Calculations on NbO$_{4}$Ti (No. 119) with CHGNet 0.3.0 (machine-learned potential) yield a unit cell volume of 151.6 Å³, a number of atoms in the cell of 12 and a volume per atom of 12.63 Å³.
With r2SCAN meta-GGA, we obtain for Ga$_{3}$Hf$_{2}$ (No. 2) a unit-cell volume of 89.26 Å³ and a number of formula units Z of 1.
With DFT (PBEsol), we obtain for CuSbSnTe (No. 160) a unit cell volume (hexagonal axes, Z = 3) of 351.9 Å³.
Calculations on O$_{8}$Si$_{3}$Ti (No. 143) with rigid-ion Morse (force field) yield a unit cell volume (Z = 1) of 215.0 Å³.